Calculations on BaSbF₇ (space group P1̄) with r2SCAN yield a heat capacity at 50 K and constant volume of 54.0 J/(mol K), a heat capacity at 100 K and constant volume of 106.2 J/(mol K), a heat capacity at 200 K and constant volume of 161.1 J/(mol K), a heat capacity at 298 K and constant volume of 187.2 J/(mol K), a heat capacity at 600 K and constant volume of 213.3 J/(mol K) and a heat capacity at 1000 K and constant volume of 220.5 J/(mol K).
With r2SCAN, we obtain for Ba₂CaCu₂ZnO₆ (space group P4/mmm) a heat capacity at 50 K and constant volume of 60 J/(mol K), a heat capacity at 100 K and constant volume of 139 J/(mol K), a heat capacity at 200 K and constant volume of 220 J/(mol K), a heat capacity at 298 K and constant volume of 254 J/(mol K), a heat capacity at 600 K and constant volume of 286 J/(mol K) and a heat capacity at 1000 K and constant volume of 294 J/(mol K).
With r2SCAN+U, we obtain for Rb2NaCrF6 (space group Fm-3m) a heat capacity at 50 K and constant volume of 58 J/(mol K), a heat capacity at 100 K and constant volume of 125 J/(mol K), a heat capacity at 200 K and constant volume of 191 J/(mol K), a heat capacity at 298 K and constant volume of 218 J/(mol K), a heat capacity at 600 K and constant volume of 240 J/(mol K) and a heat capacity at 1000 K and constant volume of 246 J/(mol K).
With r2SCAN, we obtain for TiSn₉O₂₀ (space group C2/m) a heat capacity at 50 K and constant volume of 63 J/(mol K), a heat capacity at 100 K and constant volume of 207 J/(mol K), a heat capacity at 200 K and constant volume of 426 J/(mol K), a heat capacity at 298 K and constant volume of 552 J/(mol K), a heat capacity at 600 K and constant volume of 687 J/(mol K) and a heat capacity at 1000 K and constant volume of 726 J/(mol K).
With r2SCAN+rVV10, we obtain for C6H6ClNO2 (space group P21/m) a heat capacity at 50 K and constant volume of 46 J/(mol K), a heat capacity at 100 K and constant volume of 78 J/(mol K), a heat capacity at 200 K and constant volume of 118 J/(mol K), a heat capacity at 298 K and constant volume of 157 J/(mol K), a heat capacity at 600 K and constant volume of 251 J/(mol K) and a heat capacity at 1000 K and constant volume of 315 J/(mol K).
Calculations on PS₂F (space group Pnna) with r2SCAN+rVV10 yield a heat capacity at 50 K and constant volume of 18.4 J/(mol K), a heat capacity at 100 K and constant volume of 38.0 J/(mol K), a heat capacity at 200 K and constant volume of 65.6 J/(mol K), a heat capacity at 298 K and constant volume of 79.2 J/(mol K), a heat capacity at 600 K and constant volume of 93.2 J/(mol K) and a heat capacity at 1000 K and constant volume of 97.2 J/(mol K).
With r2SCAN+rVV10, we obtain for CsHoCdTe3 (space group Cmcm) a heat capacity at 50 K and constant volume of 90.0 J/(mol K), a heat capacity at 100 K and constant volume of 128.4 J/(mol K), a heat capacity at 200 K and constant volume of 144.0 J/(mol K), a heat capacity at 298 K and constant volume of 147.0 J/(mol K), a heat capacity at 600 K and constant volume of 148.8 J/(mol K) and a heat capacity at 1000 K and constant volume of 149.4 J/(mol K).
Calculations on potassium hexafluorophosphate (KPF6) (space group R3̄) with r2SCAN yield a heat capacity at 50 K and constant volume of 45.6 J/(mol K), a heat capacity at 100 K and constant volume of 73.6 J/(mol K), a heat capacity at 200 K and constant volume of 116.0 J/(mol K), a heat capacity at 298 K and constant volume of 145.6 J/(mol K), a heat capacity at 600 K and constant volume of 181.6 J/(mol K) and a heat capacity at 1000 K and constant volume of 192.8 J/(mol K).
Calculations on BaCaZnP₂ (space group Cmc2₁) with r2SCAN+rVV10 yield a heat capacity at 50 K and constant volume of 37.5 J/(mol K), a heat capacity at 100 K and constant volume of 77.5 J/(mol K), a heat capacity at 200 K and constant volume of 108.0 J/(mol K), a heat capacity at 298 K and constant volume of 116.5 J/(mol K), a heat capacity at 600 K and constant volume of 122.5 J/(mol K) and a heat capacity at 1000 K and constant volume of 124.0 J/(mol K).
With r2SCAN, we obtain for LaMg₂NbN₄ (space group Pmn2₁) a heat capacity at 50 K and constant volume of 21.6 J/(mol K), a heat capacity at 100 K and constant volume of 57.6 J/(mol K), a heat capacity at 200 K and constant volume of 117.6 J/(mol K), a heat capacity at 298 K and constant volume of 150.4 J/(mol K), a heat capacity at 600 K and constant volume of 184.0 J/(mol K) and a heat capacity at 1000 K and constant volume of 193.6 J/(mol K).
With r2SCAN+rVV10, we obtain for Mg(HSeO₃)₂·4H₂O (space group C2/c) a heat capacity at 50 K and constant volume of 62 J/(mol K), a heat capacity at 100 K and constant volume of 133 J/(mol K), a heat capacity at 200 K and constant volume of 232 J/(mol K), a heat capacity at 298 K and constant volume of 304 J/(mol K), a heat capacity at 600 K and constant volume of 412 J/(mol K) and a heat capacity at 1000 K and constant volume of 472 J/(mol K).
With r2SCAN+rVV10, we obtain for NiBSe₃ (space group C2/m) a heat capacity at 50 K and constant volume of 22.0 J/(mol K), a heat capacity at 100 K and constant volume of 58.0 J/(mol K), a heat capacity at 200 K and constant volume of 91.5 J/(mol K), a heat capacity at 298 K and constant volume of 105.5 J/(mol K), a heat capacity at 600 K and constant volume of 118.5 J/(mol K) and a heat capacity at 1000 K and constant volume of 122.5 J/(mol K).